Computed values

crystal; space group; case; functional; result
GaBN2; P-4m2; -; DFT (PBEsol); "mean linear thermal expansion coefficient at 300 K 3.620 10⁻⁶/K; mean Grüneisen parameter at 300 K 1.026; heat capacity at constant pressure at 300 K 56.44 J/(mol K); entropy at 298.15 K 39.916 J/(mol K)"
Th4Sb3N4; Amm2; -; r2SCAN meta-GGA; "energy above hull 0.0 meV/atom; cohesive energy 6.20 eV/atom; states at Fermi level 0.13 per eV per atom; unenhanced Sommerfeld coefficient 3.5 mJ/(mol K²); density 8.79 g/cm³; formation energy with spin-orbit coupling -1.603 eV/atom"
MnSi2; I4/mmm, #139; (001) surface, 11.0 Å film; PBEsol+DMFT; electronic heat capacity coefficient γ 16.563 mJ/(mol K²)
Mg5Ir4Sn; C2/m, #12; -; r2SCAN meta-GGA; "energy above hull 87 meV/atom; cohesive energy 4.37 eV/atom; states at Fermi level 0.35 per eV per atom; unenhanced Sommerfeld coefficient 8.2 mJ/(mol K²); density 10.56 g/cm³; formation energy with spin-orbit coupling -0.310 eV/atom"